Computed values

PBEsol gives α-PbF2 (Pnma) a unit-cell volume of 188.5 Å³, a number of atoms in the cell of 12 and a volume per atom of 15.71 Å³.
PET-OMat-S (machine-learned potential) gives Ga6AlP3As4 (R3m) a unit cell volume (hexagonal axes, Z = 3) of 944.0 Å³.
PET-OMAD-S (machine-learned potential) predicts that cubic ScN has a conventional cell volume of 89.09 Å³, a number of atoms in the cell of 8 and a volume per atom of 11.14 Å³.
MACE-MPA-0 (machine-learned potential) predicts that Ag2Cu5Al (I4/mmm) has a cell volume of 221.3 Å³ and a number of formula units Z of 2.
r2SCAN gives KPt2Ge5 (I4/mcm) a volume of the conventional unit cell of 783.0 Å³, a number of atoms in the cell of 32 and a volume per atom of 24.47 Å³.
r2SCAN predicts that LiPbF3 (R3m) has a unit-cell volume (hexagonal axes) of 183.2 Å³, a number of formula units Z of 3 and a volume per atom of 12.21 Å³.
PBEsol gives Ti8MgCd3 (C2/m) a conventional cell volume (24 atoms) of 424.7 Å³ and a volume per atom of 17.69 Å³.
r2SCAN predicts that tetragonal Fe2B (I4/mcm) has a cell volume (Z = 4) of 109.7 Å³ and a volume per atom of 9.140 Å³.
r²SCAN+rVV10 gives SrPtGe2Si (I4mm) a volume of the conventional unit cell of 197.2 Å³ and a number of atoms in the cell of 10.
r2SCAN predicts that SrBiFeNbO6 (R3) has a cell volume V (hexagonal axes) of 395.5 Å³, a number of formula units Z of 3 and a volume per atom of 13.18 Å³.
PBEsol predicts that FeAsSiO (P4mm) (remark: not the ground state) has a volume of the conventional unit cell (Z = 2) of 130.3 Å³ and a volume per atom of 16.29 Å³.
MACE-MPA-0 (machine-learned potential) predicts that Zr2TiS6 (P-3m1) has a volume of the conventional unit cell of 160.4 Å³ and a number of atoms in the cell of 9.
PBEsol predicts that In2GaAs2Sb (P3m1) has a unit cell volume (12 atoms) of 341.6 Å³ and a volume per atom of 28.46 Å³.
PET-OMAD-S (machine-learned potential) gives YInSnBr6 (P312) a volume of the unit cell of 324.7 Å³ and a number of formula units Z of 1.
CAM-B3LYP predicts that Cs2CdZnF6 (Fm-3m) has a volume of the conventional unit cell of 661.4 Å³ and a number of formula units Z of 4.
HSE06 predicts that MgS (P4_2/mnm) has a cell volume of 189.1 Å³, a number of atoms in the cell of 8 and a volume per atom of 23.64 Å³.
r2SCAN predicts that B2 NpAs has a volume of the conventional unit cell of 45.98 Å³ and a number of formula units Z of 1.
HSE06+D3 gives Ag2CdSiTe4 (I-42m) a cell volume V (16 atoms) of 478.9 Å³.
r2SCAN gives Ho2Mn2Co15 (R-3m) a cell volume V (hexagonal axes) of 727.3 Å³ and a number of formula units Z of 3.
r2SCAN predicts that LiCo6P4 (P-6m2) has a unit cell volume (Z = 1) of 120.2 Å³.
PBEsol predicts that MnCo4 (P-1) has a volume of the unit cell (5 atoms) of 53.85 Å³.
PBEsol gives Ni2Ag2In5Bi (P3m1) a unit cell volume (10 atoms) of 206.1 Å³.
r2SCAN predicts that Lu3YN4 (P6_3/mmc) has a unit cell volume of 255.5 Å³, a number of formula units Z of 2 and a volume per atom of 15.97 Å³.
PBEsol predicts that SrTiO3 (I4/m) has a volume of the unit cell (40 atoms) of 554.6 Å³ and a volume per atom of 13.87 Å³.
PBE+U predicts that CsMnTiF6 (Imma) has a volume of the unit cell (36 atoms) of 639.0 Å³.
rev-vdW-DF2 gives CuAlSe2 (Amm2) a cell volume V (Z = 2) of 163.0 Å³ and a volume per atom of 20.38 Å³.
PBE+U gives BaEu2MoO6 (Fm-3m) a conventional cell volume (Z = 4) of 681.6 Å³.
PBEsol predicts that D019 Ti3Ga (P63/mmc) has a unit-cell volume of 125.8 Å³ and a number of atoms in the cell of 8.
WC predicts that Ti2Pt6B (Fm-3m) has a cell volume of 524.5 Å³, a number of atoms in the cell of 36 and a volume per atom of 14.57 Å³.
PBEsol predicts that Ti2CuAl3 (P6_3/mmc) has a conventional cell volume (12 atoms) of 178.3 Å³ and a volume per atom of 14.86 Å³.
PBE gives Pd3P2S8 (P-3m1) a cell volume (Z = 1) of 347.4 Å³ and a volume per atom of 26.72 Å³.
r²SCAN-L predicts that BaRhAl2 (R-3m) has a conventional cell volume (hexagonal axes) of 294.6 Å³ and a number of atoms in the cell of 12.